First-principles data

Calculations on YPtAgAu intermetallic (space group F$\bar{4}$3m, #216) with r2SCAN yield a DOS at the Fermi level (SOC included) of 0.35 per eV per atom.